According to HSE06, GaZn2La3 in P4/mmm, tetragonal (+0.75% biaxial strain in the (100) plane) has a lowest zone-center optical phonon frequency (negative if imaginary) of 56.44 cm^-1.

According to r2SCAN, NbTaO5 in Cc, monoclinic has a Raman shift of the strongest line of 478 cm^-1, an area fraction of the most intense Raman line in per cent of 14, a scattering efficiency of the most intense Raman band of 330 ×10⁻⁹ per cm per sr, a total Raman scattering efficiency of 2400 ×10⁻⁹ per cm per sr and an average electronic dielectric constant of 5.09.